First-principles data

bixbyite Y2O3, Si-Al pair (SiY–AlY) / DFT-HSE06 / complex binding energy for Al_Y^+ + Si_Y^+ → (Al_Y–Si_Y)^2+ (energy cost of separating the pair): 0.83 eV / complex binding energy for Al_Y^0 + Si_Y^+ → (Al_Y–Si_Y)^+ (energy cost of separating the pair): 0.69 eV / complex binding energy for Al_Y^0 + Si_Y^- → (Al_Y–Si_Y)^- (energy cost of separating the pair): 0.46 eV
orthorhombic Si2N2O (Cmc2_1), vacancy-O pair (VSi–ON) / DFT-r2SCAN (remark: O_N–v_Si(-3) may not be converged; O_N–v_Si can rearrange into a lower defect; v_Si(-4) may not be converged; v_Si can rearrange into a lower defect) / complex binding energy for O_N^+ + Vac_Si^4- → (O_N–Vac_Si)^3- (energy cost of separating the pair): 5.47 eV